{"formula": "AuAgTeS₃", "sg": "P2₁/m", "xc": "r2SCAN", "electronic DOS at the Fermi energy [per eV per atom]": 0.012}
{"formula": "CoRh4Pt", "sg": "P4/mmm", "xc": "r2SCAN", "electronic DOS at the Fermi energy [per eV per atom]": 1.41}
{"formula": "Ga₂AgSc₂", "sg": "P4/mbm", "xc": "r2SCAN", "electronic DOS at the Fermi energy [per eV per atom]": 0.61}
{"formula": "La8Ag2In", "sg": "C2/m", "xc": "r2SCAN", "electronic DOS at the Fermi energy [per eV per atom]": 1.10}
{"formula": "AgNi₃Hf₂", "sg": "P4mm", "xc": "r2SCAN", "electronic DOS at the Fermi energy [per eV per atom]": 0.39}
{"formula": "Co₆MgAs₃P", "sg": "Amm2", "xc": "r2SCAN", "electronic DOS at the Fermi energy [per eV per atom]": 0.34}
{"formula": "CeAu2Al2", "sg": "P4/nmm", "xc": "r2SCAN", "electronic DOS at the Fermi energy [per eV per atom]": 0.55}
{"formula": "CrMn3Pd12", "sg": "P4/mmm", "xc": "r2SCAN", "electronic DOS at the Fermi energy [per eV per atom]": 0.89}
{"formula": "ZnIr₂Ni₈", "sg": "C2/m", "xc": "r2SCAN", "electronic DOS at the Fermi energy [per eV per atom]": 0.97}
{"formula": "In₉Sc₂Y", "sg": "P4/mmm", "xc": "r2SCAN", "electronic DOS at the Fermi energy [per eV per atom]": 0.48}
{"formula": "Au₆Pd₁₂Sb", "sg": "R3̄", "xc": "r2SCAN", "electronic DOS at the Fermi energy [per eV per atom]": 0.58}
{"formula": "IrNiMg₂", "sg": "Fm3̄m", "xc": "r2SCAN", "electronic DOS at the Fermi energy [per eV per atom]": 0.40}
{"formula": "CuRu₃Sc₂", "sg": "R3̄m", "xc": "r2SCAN", "electronic DOS at the Fermi energy [per eV per atom]": 0.92}
{"formula": "Ti5NbRu4", "sg": "P4/mmm", "xc": "r2SCAN", "electronic DOS at the Fermi energy [per eV per atom]": 0.49}
{"formula": "Zn₂Au₉Ca₃", "sg": "Immm", "xc": "r2SCAN", "electronic DOS at the Fermi energy [per eV per atom]": 0.34}
{"formula": "Ti₄CoSe₈", "sg": "C2/m", "xc": "r2SCAN", "electronic DOS at the Fermi energy [per eV per atom]": 0.35}